DFT results

cobalt hafnium silicide Co2HfSi2 [I4/mmm, tetragonal], Al at the Si position, 1 out of 10 | DFT-HSE06 | substitution energy: 1.08 eV
NbSn4S8Se2 [P-3m1], Bi substituting for Sn (next to 3 S and 3 Se), 1 in 16 | SG4 (remark: doubtful: it includes the strain energy of another functional's geometry) | substitution energy: 1.30 eV